Computed values

Crystal  Space group  Case  Functional  Remark  Result
Ir₂LaB₂C  I4/mmm  -  DFT (r2SCAN)  -  La 5d PDOS at EF (states/eV/La atom) 0.25; La 4f PDOS at EF (states/eV/La atom) 0.066; Ir 5d PDOS at EF (states/eV/Ir atom) 0.55; B 2p PDOS at EF (states/eV/B atom) 0.14; C 2p PDOS at EF (states/eV/C atom) 0.40
Sn₃Ag₆AuCu₂  C2/m  -  DFT (r2SCAN)  -  transverse sound velocity vt of the polycrystalline aggregate 1.503 km/s; Debye temperature from elastic constants 193.6 K
Pt₃PdLa₂As₄  P4̄m2  -  DFT (r2SCAN)  -  average interband contribution to Im(ε) in the 800–2500 nm range 30
β-gallium oxide  -  diffusion of interstitial fluorine, q = -1  DFT (r2SCAN)  this method missed its lab check  activation energy for migration along [0 1 0] 0.54 eV